orthorhombic BaCa2Pt3 intermetallic (Cmcm); r2SCAN+rVV10; volume 25 Å³/atom
hexagonal GdRhIn intermetallic (P-62m); PBE; net magnetic moment 0.0 μB/atom
tetragonal lithium beryllium manganese nitride (Li3BeMnN4) (P-42m); PBE; formation energy -0.4 eV/atom
CaF2-type NiSi2(110) slab, 7.6 Å thick layer; r2SCAN; density of states within about 0.2 eV of the Fermi level 0.240 states/eV per atom
orthorhombic calcium germanide (CaGe) (Cmcm); PBE; computed band gap 0.0 eV
rock salt ScS (Fm-3m); PBEsol; bulk modulus 111 GPa
tetragonal thorium germanide (Th2Ge) (I4/mcm); r2SCAN; volume 28 Å³/atom
AlB2-type LuB2; PBEsol; density 10.02 g/cm³; mean distance to the nearest neighbour 2.103 Å; lattice constant a 3.212 Å; lattice constant c 3.647 Å; mean distance from the Lu site to its 12 nearest neighbours 2.601 Å; vs measured: density = 9.76 g/cm³ (hexagonal), a = 3.246, c = 3.704 Å (hexagonal)
orthorhombic RbMoO3(IO3) (Pna21); r2SCAN; density 4.56 g/cm³; energy above competing phases -10 meV/atom; cohesive energy 4.24 eV/atom
CdBeO2 (Pna21); r2SCAN+rVV10; volume 10 Å³/atom
hexagonal strontium arsenide (SrAs) (P-62m); PET-OMAD-S (machine-learned potential) (remark: without LO-TO splitting); highest zone-center phonon frequency 224 cm-1
monoclinic cobalt manganese oxide (CoMn7O12) (C2/c); r2SCAN+U; density 5.04 g/cm³; energy above competing phases 6 meV/atom